{"formula": "Ca₂Pt₂Cd", "sg": "No. 71", "xc": "DFT (r2SCAN)", "field gradient Vzz (Ca) [×10²¹ V/m²]": -2.37, "field gradient's asymmetry (Ca)": 0.72, "quadrupole coupling size (Ca) [MHz]": 2.33, "highest NQR line (Ca) [MHz]": 0.473, "field gradient Vzz (Cd) [×10²¹ V/m²]": 19.0, "field gradient's asymmetry (Cd)": 0.64}
{"formula": "Ti₃Se₄(10-10) [P6₃/m] grown on tantalum nitride (10-10) [P-6m2]", "xc": "r2SCAN+rVV10", "work of separation [J/m²]": 1.58, "shortest distance across [Å]": 1.92, "contact potential [eV]": -1.81}
{"formula": "MgS", "sg": "No. 223", "xc": "r2SCAN+rVV10", "nearest neighbours (Mg–S) [Å]": 2.45}
{"formula": "Mg8CuAu2", "sg": "Immm", "xc": "DFT (r2SCAN)", "calculated band gap [eV]": 0.00}
{"formula": "K3Bi3HfSe8", "sg": "R-3m", "case": "at 300 K", "xc": "r2SCAN+rVV10", "frequency below which heat is carried in 100 nm grains (50%) [cm-1]": 42, "frequency below which heat is carried in 100 nm grains (90%) [cm-1]": 121}
{"formula": "Cs₃K₇BaSb₄", "sg": "No. 160", "xc": "DFT (r2SCAN)", "shear modulus [GPa]": 10, "Young's modulus [GPa]": 25}
{"formula": "Ca2(OH)2BrCl", "sg": "P3m1", "xc": "DFT (r2SCAN)", "mean Bader charge (Ca) [e]": 1.61, "mean Bader charge (O) [e]": -1.37, "mean Bader charge (H) [e]": 0.57, "mean Bader charge (Br) [e]": -0.79, "mean Bader charge (Cl) [e]": -0.82}
{"formula": "AgZnInTe₃", "sg": "No. 8", "xc": "r2SCAN and r2SCAN+rVV10", "static permittivity": 11.6}
{"formula": "ordered GeSe₀.₅S₁.₅", "sg": "No. 8", "xc": "r2SCAN+rVV10", "vibrational free energy (50 K) [meV/atom]": 39, "vibrational free energy (100 K) [meV/atom]": 34, "vibrational free energy (200 K) [meV/atom]": 15, "vibrational free energy (298 K) [meV/atom]": -15, "vibrational free energy (600 K) [meV/atom]": -145, "vibrational free energy (1000 K) [meV/atom]": -376}
{"formula": "La₂Rh₃AlSi₄", "sg": "No. 115", "xc": "DFT (r2SCAN)", "width of hyperbolic range [eV]": 0.00, "mean interband ε2 from 800 to 2500 nm": 33}
{"formula": "KHCl₂", "sg": "No. 140", "xc": "DFT (PBEsol)", "lowest optical phonon at the zone centre (negative if imaginary) [cm⁻¹]": 57.63, "mean electronic relative permittivity": 2.599, "long-wavelength refractive index (mean over directions)": 1.612, "birefringence (extraordinary less ordinary index)": -0.141}
{"formula": "P-3m1 SnSe2(0001) on R-3 ScCl3(0001)", "xc": "r2SCAN+rVV10", "work of separation [J/m²]": 0.228, "shortest distance across [Å]": 3.72, "interface dipole [eV]": 0.0619}
{"formula": "Hf₂TiNi₄Si₄", "sg": "No. 71", "xc": "DFT (r2SCAN)", "field gradient Vzz (Hf) [×10²¹ V/m²]": -11.6, "field gradient's asymmetry (Hf)": 0.86, "quadrupole coupling size (Hf) [MHz]": 949, "highest NQR line (Hf) [MHz]": 187, "field gradient Vzz (Ti) [×10²¹ V/m²]": -1.31, "field gradient's asymmetry (Ti)": 0.08}
{"formula": "SrIrGe₃", "sg": "No. 107", "case": "+1.5% uniaxial strain along [110]", "xc": "optB88-vdW", "density of states within about 0.2 eV of the Fermi level [states/eV per atom]": 0.336}
{"formula": "La₄SnAsSe₂", "sg": "No. 10", "xc": "r2SCAN+rVV10", "energy of formation [eV/atom]": -1.84}
{"formula": "AlPO4", "sg": "Cmcm", "xc": "hybrid DFT (HSE06)", "calculated smallest direct gap [eV]": 7.418}
{"formula": "titanium aluminide (101)/bixbyite-type scandium oxide (110)", "xc": "r2SCAN+rVV10", "remark": "this method failed a lab check: a work of adhesion's change between two substrates", "work of separation [J/m²]": 1.62, "work of adhesion (at most twice the metal's surface energy) [J/m²]": 1.62, "contact angle [degrees]": 102}
{"formula": "CuMn₂InS₄", "sg": "No. 121", "case": "on the lattice of CuMn2InSe4", "xc": "r2SCAN+rVV10", "net moment [μB/atom]": 0.00}
{"formula": "BaCuO₂", "sg": "No. 194", "xc": "r2SCAN+U", "electrons per atom (filled shells, Ba 5p)": 5.9, "band centre from the valence band top (filled shells, Ba 5p) [eV]": -10.69, "electrons per atom (filled shells, Cu 3d)": 9.3, "band centre from the valence band top (filled shells, Cu 3d) [eV]": -3.45, "electrons per atom (filled shells, O 2p)": 5.2, "band centre from the valence band top (filled shells, O 2p) [eV]": -2.05}
{"formula": "V2SiO5", "sg": "P-1", "xc": "DFT (r2SCAN)", "remark": "the magnetic order is undecided", "net moment [μB/atom]": 0.00}
{"formula": "Mg2HfTiN4", "sg": "P2/m", "xc": "DFT (PBEsol)", "bulk modulus [GPa]": 202}
{"formula": "Fe₂AlB₂", "sg": "No. 65", "case": "+3.6% uniaxial strain along [100]", "xc": "PBEsol+DMFT", "largest lasting moment of a d shell in the paramagnet [μB]": 0.734, "largest instantaneous moment of a d shell [μB]": 1.802, "mass enhancement of the quasiparticles": 2.242}
{"formula": "LaPd₂Al", "sg": "No. 166", "xc": "TM", "energy of formation [eV/atom]": -0.78}
{"formula": "Y₂Sc₃Ir₂", "sg": "No. 12", "case": "recoil-free γ-ray resonance absorption by iridium-193", "xc": "DFT (r2SCAN)", "isomer shift against Ir metal (Ir) [mm/s]": 2.73}